First-principles data

formula & space group & system & method & longest center-to-vertex distance in the Ga coordination polyhedron [Å] & average lateral strain [%] \\
\hline
Au2GaSn2 & Cmc2_1, no. 36 & ε_[010] = -1.2%, uniaxial & r2SCAN meta-GGA & 2.763 & 0.469 \\